* DyRh2B2C (I4/mmm): DFT (r2SCAN) energy above hull 0.0 meV/atom, states at Fermi level 0.33 per eV per atom, unenhanced Sommerfeld coefficient 4.68 mJ/(mol K²), density 9.12 g/cm³
* TiRhCuPb (F-43m): PBEsol+DMFT electronic heat capacity coefficient γ 4.076 mJ/(mol K²)
* Ni3Se4 (R-3m): PBEsol+DMFT electronic heat capacity coefficient γ 8.813 mJ/(mol K²)
* Cu<sub>9</sub>P<sub>8</sub>O<sub>32</sub> (P-1, no. 2): DFT (r2SCAN) energy above hull 87 meV/atom, cohesive energy 4.70 eV/atom, states at Fermi level 0.14 per eV per atom, unenhanced Sommerfeld coefficient 16.2 mJ/(mol K²), density 3.80 g/cm³